## Ga₃Al₂P₃S₃ (space group Pmm2), magnesium replacing aluminum
DD-RSH-CAM results
remark: further charges may be stable
transition level above valence band (0/-1): 0.87 eV
transition level below conduction band (0/-1): 2.09 eV

## Y2ZrInO (space group P4/mmm)
r²SCAN results
field gradient's asymmetry (In): 0.00
quadrupole coupling size (In): 66.5 MHz
highest NQR line (In): 11.1 MHz
field gradient Vzz (O): -2.06 ×10²¹ V/m²
field gradient's asymmetry (O): 0.00
quadrupole coupling size (O): 1.28 MHz